r²SCAN+rVV10 run on Mg₄Se₃S [Pmn2₁, No. 31] finished: F_vib(50 K) = 38 meV/atom, F_vib(100 K) = 34 meV/atom, F_vib(200 K) = 17 meV/atom, F_vib(298 K) = -9 meV/atom, F_vib(600 K) = -133 meV/atom, F_vib(1000 K) = -356 meV/atom
r²SCAN+rVV10 run on K₂MnSe₂ [Ibam, No. 72] finished: F_vib(50 K) = 22 meV/atom, F_vib(100 K) = 16 meV/atom, F_vib(200 K) = -9 meV/atom, F_vib(298 K) = -46 meV/atom, F_vib(600 K) = -203 meV/atom, F_vib(1000 K) = -471 meV/atom
r2SCAN run on Ba2SrO3 [P-3m1] finished: F_vib(50 K) = 33 meV/atom, F_vib(100 K) = 29 meV/atom, F_vib(200 K) = 10 meV/atom, F_vib(298 K) = -20 meV/atom, F_vib(600 K) = -153 meV/atom, F_vib(1000 K) = -389 meV/atom
r²SCAN+rVV10 run on Rb2NaP [P63/mmc] finished: F_vib(50 K) = 19 meV/atom, F_vib(100 K) = 12 meV/atom, F_vib(200 K) = -17 meV/atom, F_vib(298 K) = -58 meV/atom, F_vib(600 K) = -227 meV/atom, F_vib(1000 K) = -510 meV/atom
r²SCAN+rVV10 run on Tb(OH)₂Cl [P2₁/m, No. 11] finished: F_vib(50 K) = 138 meV/atom, F_vib(100 K) = 136 meV/atom, F_vib(200 K) = 127 meV/atom, F_vib(298 K) = 111 meV/atom, F_vib(600 K) = 32 meV/atom, F_vib(1000 K) = -121 meV/atom
r2SCAN run on BiCu₂O₂(AsO₄) [Pnma, No. 62] finished: F_vib(50 K) = 65 meV/atom, F_vib(100 K) = 62 meV/atom, F_vib(200 K) = 51 meV/atom, F_vib(298 K) = 33 meV/atom, F_vib(600 K) = -61 meV/atom, F_vib(1000 K) = -240 meV/atom
r2SCAN run on ZrOS [P213] finished: F_vib(50 K) = 56 meV/atom, F_vib(100 K) = 55 meV/atom, F_vib(200 K) = 45 meV/atom, F_vib(298 K) = 27 meV/atom, F_vib(600 K) = -65 meV/atom, F_vib(1000 K) = -245 meV/atom
r²SCAN+U run on NiPt₂O₆ [P-31m, No. 162] finished: F_vib(50 K) = 72 meV/atom, F_vib(100 K) = 71 meV/atom, F_vib(200 K) = 63 meV/atom, F_vib(298 K) = 48 meV/atom, F_vib(600 K) = -32 meV/atom, F_vib(1000 K) = -192 meV/atom